We ran r²SCAN on ScIn₇ in No. 225 and found that its states at the Fermi level per eV per atom of its element (Sc 3d) is 0.84, its states at the Fermi level per eV per atom of its element (In 5s) is 0.13 and its states at the Fermi level per eV per atom of its element (In 5p) is 0.27. When MnScInSe₃ in No. 63 is calculated with r2SCAN+rVV10, the gap slope with pressure is -186 meV/GPa, the calculated gap slope with log volume is 5.46 eV, the log moment slope with log volume is 0.03 and the hydrostatic bulk modulus is 29.3 GPa.